DFT results

* MgHfZrIn (Pmmm): HSE06 hybrid DFT volume of the unit cell 86.32 Å³, number of atoms in the cell 4
* Pb3Te2Se (Imm2): r2SCAN+rVV10 unit-cell volume (12 atoms) 392.3 Å³
* AuInSn (Pmn21): DFT-LDA unit cell volume 139.5 Å³, number of formula units Z 2, volume per atom 23.25 Å³
* W2AlInO8 (Cm): r2SCAN meta-GGA volume of the conventional unit cell 260.7 Å³, number of atoms in the cell 24
* Ag8SiS6 (Pna21): r2SCAN meta-GGA volume of the conventional unit cell (60 atoms) 1190 Å³
* Y4CoIrPd (P2/m): SevenNet-l3i5 (machine-learned potential) conventional cell volume 324.4 Å³, number of atoms in the cell 14
* double perovskite Sr2InNbO6 (P21/c): revPBE+D3 conventional cell volume 270.6 Å³, number of formula units Z 2
* ZnPdNiIn (F-43m): SevenNet-l3i5 (machine-learned potential) volume of the unit cell (16 atoms) 243.8 Å³
* BaCaAuAs (F-43m): PET-OMAD-S (machine-learned potential) cell volume V (Z = 4) 429.3 Å³, volume per atom 26.83 Å³
* Rh2TlPb (Fm-3m): r2SCAN meta-GGA volume of the unit cell 291.8 Å³, number of formula units Z 4, volume per atom 18.24 Å³
* SnGe2SiO8 (Immm): DFT (PBE) unit cell volume 241.4 Å³, number of atoms in the cell 24, volume per atom 10.06 Å³
* ReBiO4 (Cmcm): DFT (PBEsol) unit-cell volume (24 atoms) 319.4 Å³
* NaSbSTe (Pmm2): DFT (PBE) cell volume V (12 atoms) 327.5 Å³
* Ba(N3)2 (Fddd): r2SCAN meta-GGA volume of the conventional unit cell (56 atoms) 964.9 Å³, volume per atom 17.23 Å³
* InGeO3 (P-31m): r2SCAN meta-GGA volume of the unit cell 145.8 Å³, number of atoms in the cell 10
* MgTaIr2 (Pmmm): DFT (PBEsol) volume of the conventional unit cell 61.29 Å³, number of atoms in the cell 4
* Sr2CeIrO6 (P21/c): DFT (PBEsol) cell volume 277.5 Å³, number of formula units Z 2
* CaIr2SiGe (I4mm): r2SCAN meta-GGA unit cell volume 172.6 Å³, number of formula units Z 2
* InSbSe3 (R3m): r2SCAN meta-GGA volume of the conventional unit cell (hexagonal axes, Z = 3) 410.6 Å³, volume per atom 27.37 Å³
* Na2AgInSe2 (P-6m2): PET-OMat-S (machine-learned potential) unit cell volume 146.6 Å³, number of atoms in the cell 6
* Mg2VO2(BO3) (Pbam): r2SCAN+U volume of the conventional unit cell (36 atoms) 341.6 Å³
* CaSnO3 (R3c): PBEsol0 unit cell volume (hexagonal axes) 369.1 Å³, number of formula units Z 6
* Rb2SrSnTe4 (I-42m): r2SCAN meta-GGA conventional cell volume 637.1 Å³, number of formula units Z 2
* SbSO (I4/mmm): r2SCAN meta-GGA unit cell volume 209.7 Å³, number of formula units Z 4, volume per atom 17.47 Å³
* Zr4O2SbS (P-6m2): DFT (PBEsol) conventional cell volume 125.7 Å³, number of atoms in the cell 8
* LaPdBiSb (P4/nmm): r2SCAN meta-GGA cell volume (8 atoms) 215.6 Å³
* CaMnSbBr (Pmm2): DFT (PBEsol) (remark: not the ground state) volume of the unit cell 109.7 Å³, number of atoms in the cell 4, volume per atom 27.42 Å³
* NbSe2 (P63/mmc): r2SCAN+D3(BJ) volume of the unit cell 260.8 Å³, number of formula units Z 4
* K3Ta2AsS11 (Cc): AM05 conventional cell volume (68 atoms) 1761 Å³, volume per atom 25.89 Å³
* Sc2MgCdIn2O8 (Pm): DFT (PBEsol) volume of the unit cell 183.8 Å³, number of atoms in the cell 14, volume per atom 13.13 Å³
* YAlN2 (P3m1): DFT (PBE) unit cell volume 114.9 Å³, number of atoms in the cell 8
* Hg2ZnS3 (Cmc21): r2SCAN meta-GGA unit-cell volume (Z = 4) 566.9 Å³